Li4Ca2MgSi2N6 (20-1) (C2/m), Li2Si termination above 2 N, from the bulk band edges by HSE06 => surface electron affinity -0.81 eV
Cr2TeO6 (P42/mnm), (001) surface, ending in half a plane of TeO2 over CrO2, from the bulk band edges by HSE06 => surface electron affinity 3.68 eV
Cu2MgSnTe4 (001) (I-4), half a plane of CuSn termination above 2 Te, from the bulk band edges by r2SCAN+rVV10 => surface electron affinity 4.88 eV
K2Cu3(SeO3)4 (01-1) (P-1), O termination above Se, from the bulk band edges by r2SCAN => surface electron affinity 4.52 eV
Bi6WO12 (10-10) (R-3), Bi termination above BiO (out of BiO2), half a plane of O, O (out of BiO2) and BiO2, from the bulk band edges by HSE06 => surface electron affinity 1.76 eV
MgBiS2Br, (100) surface slab, thickness t ≈ 13 Å (ordered-cell indices), Sb substitution at the outermost Bi sites by HISS => electron affinity 4.21 eV
ordered Sn0.875Ge0.125O2 (110) (Immm), 4 O termination above 4 Sn, from the bulk band edges by HSE06 => surface electron affinity 6.45 eV
SrB4S7 (100) (Pmn21), SrS termination above BS2, from the bulk band edges by r2SCAN => surface electron affinity 1.67 eV
Pd2Se3, isolated sheet by HISS => electron affinity 4.30 eV
orthorhombic lead chloride (001), Cl termination above Pb, from the bulk band edges by r2SCAN+rVV10 => surface electron affinity 2.73 eV
CsSb2F7 (100) (C2/c), half a plane of Cs termination above F, from the bulk band edges by HSE06 => surface electron affinity 0.05 eV
BiHP4O12 (001) (P-1), O termination above O and PO, from the bulk band edges by HSE06 => surface electron affinity 3.22 eV
CaCrP2O7 (001) (P-1), CaO termination above O, from the bulk band edges by r2SCAN+U => surface electron affinity 2.90 eV
Ba3FeN3 (10-10) (P63/m), Ba termination above N, from the bulk band edges by r2SCAN => surface electron affinity 1.72 eV
hexagonal lanthanum hydroxide (10-11), half a plane of H termination above O, half a plane of H and O, from the bulk band edges by r2SCAN => surface electron affinity 1.08 eV
Be2Ge2AsP3 (C2), (11-1) surface, ending in P over BeGe, from the bulk band edges by r2SCAN => surface electron affinity 4.45 eV
ordered Si0.5Ge0.25Sn0.25 (100) (P2/m), hydrogen-terminated film, 6.7 Å thick by r2SCAN => surface electron affinity 3.89 eV
Cs2PdI2Cl4 (100) (I4/mmm), 4.0 Å slab by PBEsol => surface electron affinity 5.02 eV
K2PtTe2 (001) (Immm), K termination above PtTe2, from the bulk band edges by r2SCAN+rVV10 => surface electron affinity 1.46 eV
YSeF (yttrium fluoroselenide) (P21/m), (012) surface plane, F termination above Se, from the bulk band edges by HSE06 => surface electron affinity 3.20 eV
CuGeF6 (111) (P-1), F termination above 2 F, from the bulk band edges by HSE06 => surface electron affinity 5.45 eV
BaCa2P2 (P-3m1), (10-11) surface, 14.5 Å film by r2SCAN+D3(BJ)-ATM+SOC => surface electron affinity 1.61 eV
ordered Mg0.25Zn0.75Te (102) (I-42m), MgZn3Te4 termination above MgZn3Te4, from the bulk band edges by HSE06 => surface electron affinity 3.36 eV
Si2BAs (I-42d), (001) surface, ending in half a plane of BAs over 2 Si, from the bulk band edges by HSE06 => surface electron affinity 4.62 eV
MgZn3O4 (Pmn21), (100) surface, ending in MgZnO2 over Zn2O2, from the bulk band edges by HSE06 => surface electron affinity 3.41 eV
ZrP2S6 (P42/m), (100) surface, ending in P over 2 S, from the bulk band edges by HSE06 => surface electron affinity 4.17 eV
Sr2Cu3O4Br2 (103) (I4/mmm), half a plane of Cu termination above O2Br, from the bulk band edges by HSE06 => surface electron affinity 3.11 eV
BaGa2Sb2 (100) (Pnma), GaSb termination above Sb, from the bulk band edges by HSE06 => surface electron affinity 4.23 eV
CaO (calcium oxide), (210) surface plane, half a plane of CaO termination above CaO, from the bulk band edges by r2SCAN => surface electron affinity 0.19 eV [experiment: CaO (Fm-3m): surface electron affinity = 1 eV]
hardystonite (Ca2ZnSi2O7), (101) surface plane, O (out of 3 O) termination above Ca, 2 O (out of 3 O) and Si, from the bulk band edges by HSE06 => surface electron affinity 1.52 eV
La2CoMnO6 (R-3), (10-14) surface, ending in O over O and La2CoMnO2, from the bulk band edges by HSE06 => surface electron affinity 3.73 eV
Ga8As7P (F-43m), (110) surface, ending in Ga4As4 over Ga4As3P, from the bulk band edges by HSE06 => surface electron affinity 3.83 eV